crystal	space group	case	theory	remark	result
GaAl3N4	Cm	N vacancy, site 2a at 0.44 0 0.76, in the growth that favours it most	r²SCAN with HSE06 band edges	-	formation energy (charge +3, Fermi level at VBM) -1.44 eV; formation energy (charge +2, Fermi level at VBM) -0.80 eV; formation energy (charge +1, Fermi level at VBM) -0.08 eV; formation energy (charge 0, Fermi level at VBM) 3.78 eV; formation energy (charge -1, Fermi level at VBM) 8.07 eV; formation energy (charge -2, Fermi level at VBM) 13.07 eV
HfAgKTe₂Se	P2₁/m, No. 11	N at the Te position (N_Te), site 2e at 0.41 0.25 0.63, in the growth that favours it most	r²SCAN+rVV10 with HSE06 band edges	-	formation energy (charge 0, Fermi level at VBM) 1.76 eV; formation energy (charge -1, Fermi level at VBM) 1.79 eV
LiAsF₆	R3̄, No. 148	Si at the As position (Si_As), in the growth that favours it most	r²SCAN with HSE06 band edges	further charges may be stable	formation energy (charge 0, Fermi level at VBM) 0.28 eV; formation energy (charge -1, Fermi level at VBM) 4.42 eV
SrLaInO4	Pca21	O vacancy, site 4a at 0.03 0.46 0.78, in the growth that favours it most	r²SCAN with HSE06 band edges	further charges may be stable	formation energy (charge +2, Fermi level at VBM) -3.55 eV; formation energy (charge +1, Fermi level at VBM) -1.09 eV; formation energy (charge 0, Fermi level at VBM) 1.61 eV
Cu2InAlTe4	I-4	Al vacancy, in the growth that favours it most	r²SCAN+rVV10 with HSE06 band edges	-	formation energy (charge 0, Fermi level at VBM) 2.09 eV; formation energy (charge -1, Fermi level at VBM) 2.19 eV; formation energy (charge -2, Fermi level at VBM) 2.61 eV; formation energy (charge -3, Fermi level at VBM) 3.38 eV
AlGa₄Sb₅	R3m, No. 160	Nd at the Ga position (Nd_Ga), site 3a at 0 0 0.2, in the growth that favours it most	r²SCAN+rVV10 with HSE06 band edges	-	formation energy (charge +2, Fermi level at VBM) 3.04 eV; formation energy (charge +1, Fermi level at VBM) 2.71 eV; formation energy (charge 0, Fermi level at VBM) 2.44 eV; formation energy (charge -1, Fermi level at VBM) 3.84 eV; formation energy (charge -2, Fermi level at VBM) 5.20 eV
rutile GeO₂	-	O monovacancy (V_O), in the growth that favours it most	r²SCAN with HSE06 band edges	further charges may be stable	formation energy (charge +2, Fermi level at VBM) -2.55 eV; formation energy (charge +1, Fermi level at VBM) -0.07 eV; formation energy (charge 0, Fermi level at VBM) 2.37 eV
CdZnTe2	P-4m2	Te on Zn's site, in the growth that favours it most	r²SCAN+rVV10 with HSE06 band edges	further charges may be stable	formation energy (charge +2, Fermi level at VBM) 1.01 eV; formation energy (charge +1, Fermi level at VBM) 1.06 eV; formation energy (charge 0, Fermi level at VBM) 1.48 eV; formation energy (charge -1, Fermi level at VBM) 2.71 eV; formation energy (charge -2, Fermi level at VBM) 3.92 eV